Simulation summary

Ca$_{2}$BiScO$_{6}$ in P2$_{1}$/c, ion: Cu, by: interstitial, directions: 1
functional: a learned potential (on structures that it relaxed and DFT didn't)
MLIP migration barrier of interstitial Cu along the lowest-energy path: 0.56 eV

NiF$_{3}$ in C2
functional: r2SCAN+U
energy above hull (E$_{hull}$): 76 meV atom⁻¹
mass density: 4.28 g/cm3

FeCoPt$_{2}$ in I4/mmm
functional: r2SCAN meta-GGA
R(450 nm): 64 %
R(550 nm): 63 %
R(633 nm): 60 %
R(650 nm): 60 %

Tb$_{4}$Zn$_{3}$Al in Im$\bar{3}$m
functional: r2SCAN meta-GGA
G-modulus: 37 GPa
modulus of elasticity in tension: 94 GPa

glassy AlMgO (atomic ratio Al:Mg:O = 28.6:14.3:57.1), Na at an interstitial site, averaged over sites, E$_{F}$ = E$_{VBM}$, μ_Na from bcc Na
functional: r2SCAN meta-GGA
remark: the same calculation in HSE06 failed its lab check; a learned potential made the glass
E$_{f}$ (q = +1): -2.25 eV
E$_{f}$ (q = 0): 1.94 eV

K$_{2}$EuGeSe$_{5}$ in P2$_{1}$/c
functional: r2SCAN+rVV10
main component V$_{zz}$ of the EFG tensor at Eu: -7.41 ×10²¹ V/m²
Eu quadrupolar asymmetry parameter η$_{Q}$: 0.53
Eu NQCC (absolute value): 162 MHz
highest zero-field quadrupole resonance frequency of the Eu nuclei: 46.3 MHz
main component V$_{zz}$ of the EFG tensor at Ge: 3.09 ×10²¹ V/m²
Ge quadrupolar asymmetry parameter η$_{Q}$: 0.75

Sr$_{2}$PtIn$_{2}$ in C2/m
functional: r2SCAN meta-GGA
formation energy: -0.72 eV per atom

ZnInAlSe$_{4}$ in I$\bar{4}$
functional: r2SCAN+rVV10 and r2SCAN
peak center of the strongest Raman line: 138 cm⁻¹
percent of the area under the Raman spectrum due to the strongest band: 39
scattering efficiency per unit path length and solid angle of the strongest Raman peak: 1800 ×10⁻⁹ per cm per sr
Raman efficiency (total): 4700 ×10⁻⁹ per cm per sr
average electronic permittivity ε$_{el}$: 6.24